DFT results

- Zr2Ir [#140]: PBEsol + spin-orbit coupling plasma energy 3.1 eV, root mean square Fermi speed 0.23 ×10⁶ m/s, coupling weighted logarithmic mean phonon energy 10 meV, coupling weighted root mean square phonon energy 12 meV, lambda times mean square phonon energy 250 meV², phonon energy below which half of lambda lies 9.9 meV
- TmCuAs2 [#129]: r²SCAN plasma energy 5.4 eV, root mean square Fermi speed 1.09 ×10⁶ m/s, states of both spins at Fermi level 0.17 per eV per atom, electron phonon coupling lambda 0.45, transport electron phonon coupling 0.97, phonon energy below which half of the transport coupling lies 12 meV
- LaPtAgAl2 [#129]: r²SCAN plasma energy (a) 5.1 eV, plasma energy (c) 2.9 eV
- Ni2Si [Pnma]: r²SCAN plasma energy 4.4 eV, root mean square Fermi speed 0.39 ×10⁶ m/s, coupling weighted logarithmic mean phonon energy 18 meV, coupling weighted root mean square phonon energy 24 meV, lambda times mean square phonon energy 180 meV², phonon energy below which half of lambda lies 19 meV; vs experiment: plasma energy 2.4 eV (optical)